First-principles data

With WC, we obtain for GaCo3 (space group Fm-3m, No. 225) a volume of the conventional unit cell (Z = 4) of 179.4 Å³. With r²SCAN, we obtain for B5N2PAs2 (space group Cm, No. 8) a unit-cell volume (20 atoms) of 199.7 Å³. With r²SCAN, we obtain for Al3Pt2Sr2 (space group C2/m, No. 12) a unit cell volume of 311.2 Å³ and a number of formula units Z of 2. Calculations on ZrHfBa2O6 (space group P4/mmm, No. 123) with PBE+D3(BJ)-ATM yield a conventional cell volume of 147.7 Å³ and a number of atoms in the cell of 10.